Computed values

With r²SCAN, we obtain for TaCoCuGa (F-43m, #216) a net spin moment of 0.00 μB/atom.
With r2SCAN+rVV10, we obtain for Sr3Pm3TlSnN2 (R-3m, #166) (remark: 4f moments left out) a net spin moment of 0.00 μB/atom.
Calculations on MgMnO(PO4) (Cc, #9) with r2SCAN+U yield a net spin moment of 0.00 μB/atom.
Calculations on La3Bi5O8I4Cl4 (Pmm2, #25) with r2SCAN+rVV10 yield a net spin moment of 0.00 μB/atom.
With r²SCAN, we obtain for Eu2Ni4GeSi3 (P4mm, #99) a net spin moment of 0.00 μB/atom.
Calculations on CrFeNi2 (I4/mmm, #139) with r²SCAN yield a net spin moment of 0.00 μB/atom.
With LAK, we obtain for K2FeRuO6 (Fm-3m, #225) (1/1 superlattice) (remark: doubtful) a net spin moment of 0.40 μB/atom.
Calculations on V2OS3 (C2/m, #12) with r2SCAN+rVV10 (remark: the magnetic order is undecided) yield a net spin moment of 0.34 μB/atom.